At the HSE level, SrPdCuZn (R3m) shows a density of states N(E) averaged over approximately E$_F$ ± 0.2 eV of 0.359 states/eV per atom and a mean magnitude of the group velocity on the Fermi surface of 8.217 10⁵ m/s.